Calculated properties

compound, symmetry, theory, result
hexagonal NiGe, "P6₃/mmc, #194", MS2, unit cell volume (Z = 2) 54.17 Å³
T-La₂CuO₄, "I4/mmm, #139", r2SCAN, conventional cell volume 188.4 Å³; number of formula units Z 2
tetragonal LiInO₂, "I4₁/amd, #141", HSE06, conventional cell volume (Z = 4) 174.9 Å³
Fe2P, P-62m, BLYP, cell volume 105.2 Å³; number of atoms in the cell 9; volume per atom 11.69 Å³